{"formula": "LiInSeTe", "sg": "P3m1", "xc": "PBE", "conventional cell volume [Å³]": 99.78, "number of formula units Z": 1}